Simulation summary

Sr<sub>2</sub>MgCu<sub>3</sub>Sb<sub>4</sub> (P-4m2, No. 115) was studied in r²SCAN, where its electrons per atom (filled shells, Cu 3d) equals 9.8, its band centre from the Fermi level (filled shells, Cu 3d) equals -3.27 eV, its electrons per atom (filled shells, Sb 5s) equals 1.8, its band centre from the Fermi level (filled shells, Sb 5s) equals -9.82 eV, its electrons per atom (filled shells, Sb 5p) equals 4.3 and its band centre from the Fermi level (filled shells, Sb 5p) equals -3.29 eV.

Within r2SCAN+U+rVV10, CsMnCl<sub>4</sub> (C2/m, No. 12) is found to have an electron density of states mass of 11 m_e, an effective density of conduction states at 300 K of 9.3e+20 per cm³, a distance to the next conduction band of its spin of 0.02 eV, a hole mass of 8.8 m_e, a hole density of states mass of 8.0 m_e and an effective density of valence states at 300 K of 5.7e+20 per cm³.